DFT results

MACE-MPA-0 (machine-learned potential) predicts that SnZrPb₂O₆ (Pmm2) has a unit cell volume of 147.4 Å³ and a number of atoms in the cell of 10.
PBE+U predicts that Gd₂Cs₃Br₉ (R3̄c) has a unit cell volume (hexagonal axes) of 3441 Å³ and a number of atoms in the cell of 84.